[DFT-r2SCAN] calcium rhodium silicide (Ca3Rh3Si2) (Pnma): nearest neighbours (Rh–Si) = 2.37 Å, nearest neighbours (Ca–Rh) = 2.80 Å
[r²SCAN+rVV10] silver indium telluride (AgInTe2) (Pna21): nearest neighbours (Ag–Te) = 2.77 Å, nearest neighbours (In–Te) = 2.79 Å
[DFT-r2SCAN] NiCu2Au (I-4m2): nearest neighbours (Cu–Cu) = 2.61 Å, nearest neighbours (Ni–Au) = 2.61 Å, nearest neighbours (Ni–Cu) = 2.61 Å
[r²SCAN+rVV10] Cs3Pu2ZrS6 (C2/m): nearest neighbours (Zr–S) = 2.63 Å, nearest neighbours (Pu–S) = 2.82 Å, nearest neighbours (Cs–S) = 3.41 Å
[DFT-r2SCAN] europium nickel silicide (EuNiSi2) (Cmcm): nearest neighbours (Ni–Si) = 2.30 Å, nearest neighbours (Eu–Si) = 3.08 Å
[r²SCAN+rVV10] strontium tin sulfide (SrSn3S4) (Pm): nearest neighbours (Sn–S) = 2.47 Å, nearest neighbours (Sr–S) = 2.99 Å
[DFT-r2SCAN] Rb2ThF6 (P-62m): nearest neighbours (Th–F) = 2.29 Å, nearest neighbours (Rb–F) = 2.76 Å
[DFT-r2SCAN] Cu2HgSnSe2S2 (Fmm2): nearest neighbours (Cu–S) = 2.30 Å, nearest neighbours (Cu–Se) = 2.43 Å, nearest neighbours (Sn–S) = 2.47 Å, nearest neighbours (Hg–S) = 2.60 Å
[DFT-r2SCAN] niobium vanadium tin carbide (NbVSnC) (P-3m1): nearest neighbours (V–C) = 2.07 Å, nearest neighbours (Nb–C) = 2.18 Å, nearest neighbours (V–Sn) = 2.88 Å
[DFT-r2SCAN] intermetallic IrAgZn2 (P4/mmm): nearest neighbours (Ir–Zn) = 2.59 Å, nearest neighbours (Ag–Zn) = 2.75 Å
[r²SCAN+rVV10] ruthenium telluride (RuTe2) (C2/m): nearest neighbours (Ru–Te) = 2.55 Å
[DFT-r2SCAN] thallium osmium fluoride (Tl3OsF8) (P63mc): nearest neighbours (Os–F) = 1.89 Å, nearest neighbours (Tl–F) = 2.51 Å
[DFT-r2SCAN] intermetallic Zr2AgZn (P4mm): nearest neighbours (Ag–Zn) = 2.69 Å, nearest neighbours (Zr–Zn) = 2.98 Å, nearest neighbours (Zr–Ag) = 3.07 Å
[DFT-r2SCAN] lithium strontium zirconium sulfide (Li2Sr2ZrS5) (C2/m): nearest neighbours (Li–S) = 2.36 Å, nearest neighbours (Zr–S) = 2.53 Å, nearest neighbours (Sr–S) = 2.95 Å
[DFT-r2SCAN] intermetallic Ca2Mg12Pd7 (P-6): nearest neighbours (Mg–Pd) = 2.61 Å, nearest neighbours (Ca–Pd) = 3.23 Å
[DFT-r2SCAN] Fe2Pu3N6 (I4/mmm): nearest neighbours (Fe–N) = 1.81 Å, nearest neighbours (Pu–N) = 2.27 Å
[DFT-r2SCAN] intermetallic Mg2Pd5Ag (Pbam): nearest neighbours (Mg–Pd) = 2.75 Å, nearest neighbours (Pd–Ag) = 2.77 Å
[r²SCAN+U] rhombohedral CoZrF6 (R-3): nearest neighbours (Zr–F) = 2.02 Å, nearest neighbours (Co–F) = 2.03 Å
[r²SCAN+rVV10] C5H6O2S3Se (P21/c): nearest neighbours (C–H) = 1.09 Å, nearest neighbours (O–S) = 1.44 Å, nearest neighbours (C–S) = 1.72 Å, nearest neighbours (C–Se) = 1.81 Å
[DFT-r2SCAN] Ba3Ga(BO3)3 (R-3): nearest neighbours (B–O) = 1.37 Å, nearest neighbours (Ga–O) = 1.99 Å, nearest neighbours (Ba–O) = 2.70 Å
[DFT-r2SCAN] intermetallic NiAuZn4 (C2/m): nearest neighbours (Ni–Zn) = 2.57 Å, nearest neighbours (Zn–Zn) = 2.57 Å, nearest neighbours (Au–Zn) = 2.69 Å
[DFT-r2SCAN] mercury zinc palladium fluoride (HgZnPdF6) (P-31c): nearest neighbours (Zn–F) = 2.03 Å, nearest neighbours (Pd–F) = 2.17 Å, nearest neighbours (Hg–F) = 2.32 Å
[DFT-r2SCAN] YbCoGeH (P4/nmm): nearest neighbours (Yb–H) = 2.25 Å, nearest neighbours (Co–Ge) = 2.31 Å
[r²SCAN+U] bismuth iron gallium oxide (Bi2FeGaO6) (P21/c): nearest neighbours (Ga–O) = 1.99 Å, nearest neighbours (Fe–O) = 2.03 Å, nearest neighbours (Bi–O) = 2.29 Å
[DFT-r2SCAN] scandium indium fluoride (ScIn3F6) (I4/m): nearest neighbours (Sc–F) = 2.02 Å, nearest neighbours (In–F) = 2.60 Å
[DFT-r2SCAN] BaZnGa2Sn (Imm2): nearest neighbours (Zn–Ga) = 2.55 Å, nearest neighbours (Zn–Sn) = 2.74 Å, nearest neighbours (Ba–Ga) = 3.51 Å
[DFT-r2SCAN] Ac4Cu3GaO12 (Im-3m): nearest neighbours (Cu–O) = 1.96 Å, nearest neighbours (Ga–O) = 1.96 Å, nearest neighbours (Ac–O) = 2.78 Å
[r²SCAN+rVV10] barium tungsten nitride (Ba3WN3) (P63/m): nearest neighbours (W–N) = 1.85 Å, nearest neighbours (Ba–N) = 2.86 Å
[DFT-r2SCAN] nickel aluminum antimonide (Ni15AlSb4) (P4/mmm): nearest neighbours (Ni–Al) = 2.50 Å, nearest neighbours (Ni–Ni) = 2.50 Å, nearest neighbours (Ni–Sb) = 2.58 Å
[DFT-r2SCAN] Sr6Ag2N (P21/c): nearest neighbours (Sr–N) = 2.59 Å, nearest neighbours (Sr–Ag) = 3.23 Å
[r²SCAN+rVV10] C10H8Cu2N8 (P21/c): nearest neighbours (C–H) = 1.08 Å, nearest neighbours (N–N) = 1.17 Å, nearest neighbours (C–N) = 1.34 Å, nearest neighbours (C–C) = 1.38 Å, nearest neighbours (Cu–N) = 1.90 Å
[r²SCAN+rVV10] SnSeS (Pmn21): nearest neighbours (Sn–S) = 2.57 Å, nearest neighbours (Sn–Se) = 2.70 Å